ZrNbSe4 (zirconium niobium selenide) in I-4m2, no. 119 | PBEsol+DMFT | electronic heat capacity coefficient γ 6.198 mJ/(mol K²)
AuIn6Sn2 in P-62m | r2SCAN | cohesive energy 2.75 eV/atom | states at Fermi level 0.40 per eV per atom | unenhanced Sommerfeld coefficient 8.55 mJ/(mol K²) | density 8.02 g/cm³ | formation energy with spin-orbit coupling -0.046 eV/atom
Cd3BeSe4 (cadmium beryllium selenide) in P-43m, no. 215 | r2SCAN+rVV10 | vibrational entropy (50 K) 52.0 J/(mol K) | vibrational entropy (100 K) 122.4 J/(mol K) | vibrational entropy (200 K) 228.8 J/(mol K) | vibrational entropy (298 K) 300.8 J/(mol K) | vibrational entropy (600 K) 435.2 J/(mol K) | vibrational entropy (1000 K) 536.0 J/(mol K)
YPt4Cu in F-43m | r2SCAN | energy above hull 78 meV/atom | cohesive energy 5.81 eV/atom | states at Fermi level 0.68 per eV per atom | unenhanced Sommerfeld coefficient 9.54 mJ/(mol K²) | density 14.9 g/cm³ | formation energy with spin-orbit coupling -0.669 eV/atom
Ag2HgGeTe2Se2 in C2, no. 5 | r2SCAN+rVV10, harmonic, at constant volume | harmonic heat capacity at 298 K by r2SCAN 192.8 J/(mol K)
stannite Cu2CoSnSe4 | r2SCAN | vibrational entropy (50 K) 41.6 J/(mol K) | vibrational entropy (100 K) 113.6 J/(mol K) | vibrational entropy (200 K) 225.6 J/(mol K) | vibrational entropy (298 K) 299.2 J/(mol K) | vibrational entropy (600 K) 435.2 J/(mol K) | vibrational entropy (1000 K) 536.0 J/(mol K)
intermetallic MgCu14Ga in Amm2, no. 38 | r2SCAN | energy above hull 53 meV/atom | cohesive energy 3.70 eV/atom | states at Fermi level 0.32 per eV per atom | unenhanced Sommerfeld coefficient 12.2 mJ/(mol K²) | density 8.51 g/cm³
L12 Fe3Ge | PBEsol+DMFT | electronic heat capacity coefficient γ 112.04 mJ/(mol K²)